Simulation summary

| crystal | space group | system | method | work function [eV] |
|---|---|---|---|---|
| (001)-oriented NiBiSe surface | P213 | 9.2 Å film | optB86b-vdW | 4.5 |